Simulation summary

| compound | space group | theory | remark | result |
|---|---|---|---|---|
| orthorhombic MnVGaSn2 | Cmce | DFT (PBE) | - | unit cell volume 711.2 Å³; number of formula units Z 8 |
| PbSi2C2Sn | Imm2 | DFT (PBE) | - | unit cell volume 214.2 Å³; number of atoms in the cell 12 |
| B2 RuTi | - | DFT (PBE) | - | unit cell volume 29.41 Å³; number of atoms in the cell 2 |
| rhombohedral InGaNSb | R3m | DFT (PBEsol) | - | unit cell volume (hexagonal axes, Z = 3) 257.4 Å³; volume per atom 21.45 Å³ |
| Zr2GaC | R-3m | DFT (r2SCAN) | - | unit cell volume (hexagonal axes, Z = 3) 202.3 Å³; volume per atom 16.86 Å³ |
| monoclinic TaNb2N3 | C2/m | PET-OMat-S (machine-learned potential) | - | unit cell volume 265.9 Å³; number of formula units Z 4 |
| orthorhombic Cu3P8S6Cl3 | Pnma | DFT (r2SCAN) | - | unit cell volume 1890 Å³; number of atoms in the cell 80 |
| cubic Pd3Pb | Pm-3m | hybrid DFT (HSE06) | - | unit cell volume (4 atoms) 67.60 Å³; volume per atom 16.90 Å³ |
| tetragonal SrRu2As2 | I4/mmm | rev-vdW-DF2 | - | unit cell volume 195.9 Å³; number of formula units Z 2 |
| rhombohedral InAlN2 | R-3m | PET-OMat-S (machine-learned potential) | - | unit cell volume (hexagonal axes) 128.4 Å³; number of formula units Z 3 |
| trigonal SnHgS2 | P-3m1 | DFT (PBEsol) | - | unit cell volume 100.6 Å³; number of formula units Z 1 |
| hexagonal TiZrC2 | P63mc | PET-OMat-S (machine-learned potential) | - | unit cell volume (8 atoms) 114.9 Å³; volume per atom 14.36 Å³ |
| orthorhombic DyZr3Ir2 | Pmc21 | DFT (r2SCAN) | - | unit cell volume (Z = 2) 255.4 Å³ |
| Ga2NP | P-6m2 | DFT-LDA | doubtful: it relaxed to a cell whose proportions differ from the given one's by over 8% | unit cell volume (4 atoms) 63.83 Å³ |
| triclinic AuSbF6 | P-1 | DFT (r2SCAN) | - | unit cell volume 131.2 Å³; number of atoms in the cell 8; volume per atom 16.40 Å³ |
| trigonal KLiZrF6 | P312 | PET-MAD-S 1.6 (machine-learned potential) | - | unit cell volume 143.3 Å³; number of atoms in the cell 9 |